Calculated properties

1. NaEr(SO$_{4}$)$_{2}$ in P2$_{1}$/m, no. 11: r²SCAN effective mass of electrons along the crystallographic b axis 0.99 m_0, m$_{e}$* along a 3.8 m_0
2. YAgSn$_{2}$Se$_{4}$ in P2/m, no. 10: r²SCAN+rVV10 effective mass of electrons along the crystallographic b axis 0.20 m_0, electron effective mass along an axis tilted 14 degrees from [101] 0.75 m_0, electron effective mass along an axis tilted 12 degrees from [10−1] 3.0 m_0
3. FeTaO4 in Pbcn: r²SCAN+U m$_{e}$* along a 3.3 m_0, electron m* (∥ c) 4.4 m_0
4. germanium dioxide (GeO$_{2}$) in C222$_{1}$, no. 20: r²SCAN electron m* (∥ c) 0.46 m_0, effective mass of electrons along the crystallographic b axis 0.47 m_0, m$_{e}$* along a 0.53 m_0
5. LiTl$_{3}$Cl$_{6}$ in P2$_{1}$/c, no. 14: r²SCAN+rVV10 electron effective mass m$_{e}$* at 11° from the (001) normal 0.94 m_0, effective mass of electrons along the crystallographic b axis 0.96 m_0, m$_{e}$* (11° from [100]) 1.2 m_0
6. wolframite-type indium vanadate: r²SCAN effective mass of electrons at an angle of 31° to the normal of the (100) plane 1.7 m_0, effective mass of electrons along the crystallographic b axis 2.3 m_0, effective electron mass at 31° to the c direction 8.0 m_0
7. AgBSe$_{2}$ in P-1, no. 2: r²SCAN+rVV10 m$_{e}$* (7° from [100]) 0.17 m_0, electron effective mass m$_{e}$* at 16° from the (001) normal 0.53 m_0, conduction-band effective mass at 14° to the b direction 1.8 m_0
8. C14H13O5P in P-1: r²SCAN+rVV10 m$_{e}$* (2° from [100]) 1.3 m_0